- La<sub>2</sub>Pt<sub>4</sub>AgAs<sub>3</sub> (space group P-4m2): DFT-r2SCAN La 5d contribution to N(E<sub>F</sub>) in states per eV per La atom 0.53, La 4f contribution to N(E<sub>F</sub>) in states per eV per La atom 0.10, Pt 5d contribution to N(E<sub>F</sub>) in states per eV per Pt atom 0.40, Ag 4d contribution to N(E<sub>F</sub>) in states per eV per Ag atom 0.062, As 4s contribution to N(E<sub>F</sub>) in states per eV per As atom 0.062, As 4p contribution to N(E<sub>F</sub>) in states per eV per As atom 0.40
- Au<sub>2</sub>GaAl<sub>6</sub> (space group Immm): DFT-r2SCAN Au 5d contribution to N(E<sub>F</sub>) in states per eV per Au atom 0.029, Ga 4s contribution to N(E<sub>F</sub>) in states per eV per Ga atom 0.028, Ga 4p contribution to N(E<sub>F</sub>) in states per eV per Ga atom 0.19, Al 3p contribution to N(E<sub>F</sub>) in states per eV per Al atom 0.16